According to r2SCAN+rVV10, Sc3Al3C2O5 (P63/mmc) has a computed band gap of 0.6 eV.